First-principles data

1. B-Nb2O5 (space group C2/c), Cl on O's site, site 8f at 0.11 0.45 0.97: r²SCAN with HSE06 band edges (remark: further charges may be stable) spectral width of the emission at T = 300 K (h⁺ capture, initial q = 0) 0.53 eV
2. rock-salt AlN, N_Al: r²SCAN with HSE06 band edges emission FWHM at 300 K for electron capture in charge state -2 0.92 eV
3. Cu2In2Te3S (space group C2, monoclinic), Sn_In: r²SCAN+rVV10 with HSE06 band edges spectral width of the emission at T = 300 K (h⁺ capture, initial q = 0) 0.26 eV
4. Mg2Ge3O8 (space group C2/m, monoclinic), Al_Ge, site 2a at 0 0 0: r²SCAN with HSE06 band edges (remark: further charges may be stable) emission FWHM at 300 K for electron capture in charge state 0 0.80 eV
5. GaAl3N4 (gallium aluminum nitride) (space group P-43m, cubic), N_Ga: r²SCAN with HSE06 band edges emission FWHM at 300 K for electron capture in charge state +1 0.65 eV
6. C2H9BKN (space group P21/c), H vacancy, site 4e at 0.1 0.54 0.23: r²SCAN+rVV10 with HSE06 band edges (remark: further charges may be stable) emission FWHM at 300 K for electron capture in charge state +1 0.65 eV
7. HgZn2Te3 (space group Cc), Te on Hg's site: r²SCAN+rVV10 with HSE06 band edges emission FWHM at 300 K for electron capture in charge state +1 0.32 eV
8. MgSi2B12 (space group Pnma, orthorhombic), Ga_Si, site 4c at 0.08 0.25 0.87: r²SCAN with HSE06 band edges emission FWHM at 300 K for electron capture in charge state 0 0.38 eV